tetragonal In₄GeAs₃ (I4̄2m), spin-orbit: if heavy by DFT (r2SCAN) → electrical resistivity of a square nanowire 8 nm wide at 300 K (r2SCAN, with any SOC correction) 83.4 uOhm cm
cubic hafnium(IV) sulfide (Fd3̄m) by GW (G0W0@r²SCAN) → computed Eg (direct) 1.79 eV, QP renormalization factor Z_VBM 0.76, Z factor at the conduction band edge 0.78, computed E_gap with SO coupling 1.74 eV, computed SOC-corrected minimum direct gap 1.74 eV [observed: HfS2 (P-3m1): band gap = 1.96 eV]
tetragonal CrHfNbO₆ (P4₂nm) by hybrid DFT (HSE06) → computed Eg (direct) 3.83 eV, computed E_gap with SO coupling 3.68 eV
orthorhombic Y₁₄ScMg (Amm2) by DFT (r2SCAN) → mean atoms-in-molecules (AIM) basin volume for Y 32.1 Å^3, mean atoms-in-molecules (AIM) basin volume for Sc 31.9 Å^3, mean atoms-in-molecules (AIM) basin volume for Mg 34.6 Å^3
rhombohedral Ni₃S₂(011̄2)/rhombohedral NaHF₂(011̄2) interface by r²SCAN+rVV10 → shortest interfacial contact distance 1.99 Å
tetragonal Ag₂InGaS₄ (I4̄) by DFT (r2SCAN) → formation energy per atom -0.60 eV atom⁻¹
Ti3NbIr (P-1) by DFT (r2SCAN) → g(EF) 1.02 per eV per atom
Hf2FePdCu2Al2 (P-4m2) by DFT (r2SCAN) → nearest-neighbour bond length d(Cu–Al) 2.65 Å, nearest-neighbour bond length d(Fe–Al) 2.65 Å, nearest-neighbour bond length d(Hf–Cu) 2.67 Å, nearest-neighbour bond length d(Hf–Fe) 2.67 Å, nearest-neighbour bond length d(Hf–Pd) 2.71 Å
RuCd3In8Sn4As16 (I-4m2) by r²SCAN+rVV10 → G-modulus 24 GPa, Young's modulus (Y) 65 GPa
NdBi3O6 (R3) by r²SCANh → formation energy per atom -1.79 eV atom⁻¹
RbSnBr2Cl (I4/mcm) by r²SCAN+rVV10 → ab-plane effective electron mass 0.34 m_e, electron effective mass along the c axis 0.60 m_e
monoclinic SnSi₃GeO₉ (C2) by DFT (r2SCAN) → mass density 4.264 g/cm³, average nearest-neighbor distance 1.684 Å, a-axis lattice constant 7.165 Å, lattice constant b 11.30 Å, c 4.433 Å, β angle of the conventional unit cell 114.4 degrees
CaLa5P6 (C2/m) by r²SCAN+rVV10 → L* 59, a* 1, CIELAB b* 1, C* (CIELAB color) 1
tetragonal Ti₄CrAl₃ (P4/mmm) by DFT (r2SCAN) → real part ε1 of the complex permittivity for 633 nm light 4.1, ε″(633 nm) 23
tetragonal In₅Se (P4/mmm) by DFT (r2SCAN) → mean atoms-in-molecules (AIM) basin volume for In 26.2 Å^3, mean atoms-in-molecules (AIM) basin volume for Se 26.3 Å^3
orthorhombic Zr₂ZnP (Amm2) by DFT (r2SCAN) → interband ε2 averaged over 800–2500 nm 23
non-crystalline Al₂O₃, substitutional thallium impurity at the aluminum site, avg. over sites by hybrid DFT (HSE06) (remark: this method failed its lab check; a learned potential made the glass; the carrier often lies away from the defect) → (0/+) CTL above the VBM 0.66 eV, donor ionization energy (0/+) 4.80 eV
monoclinic V₂F₇ (C2/c) by r²SCAN+U → computed Eg (direct) 1.43 eV
rhombohedral Mg₃In₂Se₆ (R3) by r²SCAN+rVV10 → average electron effective mass 0.21 m_e
cubic Ca₆Sn₂NH (Fm3̄m) by DFT (r2SCAN) → main component Vzz of the EFG tensor at H 0.00 ×10²¹ V/m²
monoclinic Ca₅SnS₆ (C2/m) by DFT (r2SCAN) → bulk modulus divided by modulus of rigidity 1.56, compressional wave velocity 6.12 km s⁻¹, shear sound velocity 3.60 km s⁻¹, average speed of sound 3.99 km s⁻¹, θ_Debye 414 K, κ_min 0.90 W/m-K
trigonal LaLiCu₂Ni₂ (P3̄m1) by DFT (r2SCAN) → formation energy per atom -0.06 eV atom⁻¹
cubic InAs(110)/tetragonal CuAlTe₂(110) interface by r²SCAN+rVV10 → work of separation 1.19 J/m², shortest interfacial contact distance 2.34 Å, interface dipole -0.15 eV
TbVO4 (I41/amd) by TASK (remark: 4f levels left out) → computed energy difference ΔEg between the smallest direct and fundamental band gaps in TASK 0.00 eV
pyroxmangite (MnSiO3) (P-1) by r²SCAN+U → computed bandgap energy 3.22 eV
tetragonal RuO₂F₂ (P4₁2₁2) by DFT (r2SCAN) → C_abs/V of a small sphere in water (400–700 nm) 27 μm²/μm³, C_abs/V of a small sphere in water (700–1350 nm) 13 μm²/μm³
monoclinic NiAl₂ (C2/m), biaxially strained by +1.5% in the (100) plane, cell otherwise fixed by DFT-LDA → density of states N(E) averaged over approximately EF ± 0.2 eV 0.408 states/eV per atom, E_strain 5.105 meV per atom, mean biaxial stress (tension positive) 4.051 GPa
Sc5HfIn4 (P4/mmm) by DFT (r2SCAN) → Fermi-level DOS including spin-orbit effects 0.57 per eV per atom
cubic Zr₂W₂O₇ (Fd3̄m), temperature: 300 by r²SCAN+U (remark: without scattering by spins) → largest principal value of the r2SCAN+U BTE lattice thermal conductivity tensor at 300 K 5.32 W/m-K, average lattice thermal conductivity of the isotopically pure crystal at 300 K (BTE, r2SCAN+U) 5.36 W/m-K, r2SCAN+U phonon thermal conductivity in the a direction at 300 K from Boltzmann transport theory 5.32 W/m-K, r2SCAN+U phonon thermal conductivity in the b direction at 300 K from the Boltzmann transport equation 5.32 W/m-K, phonon thermal conductivity in the c direction at 300 K from the BTE with r2SCAN+U force constants 5.32 W/m-K
BeCu/GaN(101̄0) interface by DFT (r2SCAN) → interfacial energy σ 0.45 J/m²
monoclinic AgPb₂HCl₆ (P2₁/c) by r²SCAN+rVV10 → formation energy per atom -1.10 eV atom⁻¹
orthorhombic Ca₃Mg₂In₃ (Immm) by DFT (r2SCAN) → hyperbolic window width 0.00 eV, interband ε2 averaged over 800–2500 nm 39